Simulation summary

crystal  symmetry  functional  result
InTaO4  Pbcn  r2SCAN  average QTAIM charge of In 2.01 e; average QTAIM charge of Ta 3.05 e; average QTAIM charge of O -1.26 e
YbSeO4  Cmcm  r2SCAN  average QTAIM charge of Yb 1.83 e; average QTAIM charge of Se 2.79 e; average QTAIM charge of O -1.15 e
K2TiTeO6  R3  r2SCAN  average QTAIM charge of K 0.87 e; average QTAIM charge of Ti 2.34 e; average QTAIM charge of Te 3.38 e; average QTAIM charge of O -1.24 e
Ba2FeWO6  R-3m  r2SCAN+U  average QTAIM charge of Ba 1.62 e; average QTAIM charge of Fe 1.49 e; average QTAIM charge of W 3.12 e; average QTAIM charge of O -1.31 e
HfZr2Ti  I-4m2  r2SCAN  average QTAIM charge of Hf -0.63 e; average QTAIM charge of Zr 0.14 e; average QTAIM charge of Ti 0.35 e
BaCuTe2O7  Ama2  r2SCAN  average QTAIM charge of Ba 1.68 e; average QTAIM charge of Cu 1.24 e; average QTAIM charge of Te 2.87 e; average QTAIM charge of O -1.24 e
PbMgHgF6  P-31c  r2SCAN  average QTAIM charge of Pb 1.66 e; average QTAIM charge of Mg 1.79 e; average QTAIM charge of Hg 1.32 e; average QTAIM charge of F -0.79 e
Mg8Ag2In  C2/m  r2SCAN  average QTAIM charge of Mg 1.23 e; average QTAIM charge of Ag -3.47 e; average QTAIM charge of In -2.81 e
Na2SiN2  Ibam  r2SCAN  average QTAIM charge of Na 0.84 e; average QTAIM charge of Si 3.09 e; average QTAIM charge of N -2.39 e
SrO  P63/mmc  r2SCAN  average QTAIM charge of Sr 1.53 e; average QTAIM charge of O -1.53 e
Ru5Ga4Ge  P4/mmm  r2SCAN  average QTAIM charge of Ru -0.53 e; average QTAIM charge of Ga 0.56 e; average QTAIM charge of Ge 0.42 e
CaLaMg2Ge2  P-3m1  r2SCAN  average QTAIM charge of Ca 1.26 e; average QTAIM charge of La 1.30 e; average QTAIM charge of Mg 1.40 e; average QTAIM charge of Ge -2.68 e
La2Pd5  Cccm  r2SCAN  average QTAIM charge of La 1.45 e; average QTAIM charge of Pd -0.58 e
La4CoIn  C2/m  r2SCAN  average QTAIM charge of La 0.79 e; average QTAIM charge of Co -1.36 e; average QTAIM charge of In -1.80 e
Li5CuF8  R-3m  r2SCAN  average QTAIM charge of Li 0.91 e; average QTAIM charge of Cu 1.74 e; average QTAIM charge of F -0.79 e
ZrFe3  R-3m  r2SCAN  average QTAIM charge of Zr 1.44 e; average QTAIM charge of Fe -0.48 e
ScO2  C2/m  r2SCAN  average QTAIM charge of Sc 2.10 e; average QTAIM charge of O -1.05 e
LaPtSi2  Cmcm  r2SCAN  average QTAIM charge of La 1.56 e; average QTAIM charge of Pt -1.90 e; average QTAIM charge of Si 0.17 e
MgV4O8F4  P1  r2SCAN+U  average QTAIM charge of Mg 1.79 e; average QTAIM charge of V 2.32 e; average QTAIM charge of O -1.01 e; average QTAIM charge of F -0.74 e
Ag2TeSe4  Pbam  r2SCAN+rVV10  average QTAIM charge of Ag 0.37 e; average QTAIM charge of Te 0.65 e; average QTAIM charge of Se -0.35 e
La2PdO4  Cmce  r2SCAN  average QTAIM charge of La 2.11 e; average QTAIM charge of Pd 0.78 e; average QTAIM charge of O -1.25 e
Fr3Te2Se2  P-1  r2SCAN+rVV10  average QTAIM charge of Fr 0.78 e; average QTAIM charge of Te -0.50 e; average QTAIM charge of Se -0.67 e
GaTeSe2  P1  r2SCAN+rVV10  average QTAIM charge of Ga 1.01 e; average QTAIM charge of Te 0.21 e; average QTAIM charge of Se -0.61 e
TiNiP  P-62m  r2SCAN  average QTAIM charge of Ti 1.44 e; average QTAIM charge of Ni -0.17 e; average QTAIM charge of P -1.26 e